Calculated properties

[r²SCAN with spin–orbit coupling] Na2BeF4 (space group P21/c), electrons: Seebeck coefficient S at T = 900 K and doping concentration 1e+18 cm⁻³ = -576 μV K⁻¹, Seebeck coefficient S at T = 900 K and doping concentration 1e+19 cm⁻³ = -379 μV K⁻¹, Seebeck coefficient S at T = 900 K and doping concentration 1e+20 cm⁻³ = -191 μV K⁻¹